DFT results

[MACE-MPA-0 (machine-learned potential)] ZrPbSi3Ge5 (space group Imm2): volume of the conventional unit cell (Z = 2) = 495.0 Å³, volume per atom = 24.75 Å³
[DFT (r2SCAN)] Mo3N4 (space group R-3m): volume of the conventional unit cell (hexagonal axes) = 204.5 Å³, number of formula units Z = 3
[r²SCAN+rVV10] Y2RbSbSe5 (space group Pm): volume of the conventional unit cell (Z = 2) = 546.8 Å³
[r²SCAN+rVV10] InKSb2 (space group P42/mnm): volume of the conventional unit cell = 582.4 Å³, number of formula units Z = 4
[DFT (PBEsol)] NdRh2Si2 (space group I4/mmm): volume of the conventional unit cell = 166.1 Å³, number of formula units Z = 2
[DFT (r2SCAN)] RhNbGe (space group Pnma): volume of the conventional unit cell = 184.8 Å³, number of formula units Z = 4, volume per atom = 15.40 Å³
[DFT (LDA)] 3R-tantalum(IV) sulfide: volume of the conventional unit cell (hexagonal axes) = 163.5 Å³, number of atoms in the cell = 9
[r²SCAN+rVV10] Ba4Ti3O10 (space group Cmce): volume of the conventional unit cell (68 atoms) = 1003 Å³
[DFT (r2SCAN)] Cu4Ge (space group Imma): volume of the conventional unit cell (20 atoms) = 246.0 Å³
[DFT (r2SCAN)] NbEu6O12 (space group R-3): volume of the conventional unit cell (hexagonal axes, 57 atoms) = 809.4 Å³
[PET-OMat-S (machine-learned potential)] B19 Mg0.5Cd0.5: volume of the conventional unit cell (4 atoms) = 86.30 Å³, volume per atom = 21.57 Å³
[r²SCAN+U] vanadium(III) chloride (VCl3) (space group Fddd): volume of the conventional unit cell (64 atoms) = 1549 Å³
[DFT (r2SCAN)] InCu4Mn (space group F-43m): volume of the conventional unit cell (Z = 4) = 330.0 Å³
[MACE-MPA-0 (machine-learned potential)] SnIn3Rh2 (space group Fmm2): volume of the conventional unit cell = 486.1 Å³, number of formula units Z = 4
[DFT (r2SCAN)] In2Ba (space group Imma): volume of the conventional unit cell = 391.2 Å³, number of atoms in the cell = 12
[PET-OMat-S (machine-learned potential)] Ba2N2Cl (space group C2/c): volume of the conventional unit cell = 491.6 Å³, number of formula units Z = 4
[DFT (r2SCAN)] WV4Si3 (space group I4/mcm): volume of the conventional unit cell (Z = 4) = 425.3 Å³
[DFT (PBEsol)] RuCoAl2 (space group P4/mmm): volume of the conventional unit cell = 49.46 Å³, number of atoms in the cell = 4
[r²SCAN+U] CrCdF5 (space group C2/c): volume of the conventional unit cell = 387.5 Å³, number of formula units Z = 4
[DFT (LDA)] ScIn2Cu3O6 (space group C2/m): volume of the conventional unit cell = 314.0 Å³, number of atoms in the cell = 24
[Stillinger-Weber (force field)] Cd6S5Se (space group P3m1): volume of the conventional unit cell = 303.5 Å³, number of atoms in the cell = 12
[DFT (r2SCAN)] NiY4S3 (space group P2/c): volume of the conventional unit cell (Z = 2) = 345.3 Å³, volume per atom = 21.58 Å³
[DFT (r2SCAN)] NbTi2O (space group Cmmm): volume of the conventional unit cell (Z = 2) = 109.8 Å³
[DFT (PBEsol)] LiCd2GaSe4 (space group I-42m): volume of the conventional unit cell = 410.4 Å³, number of atoms in the cell = 16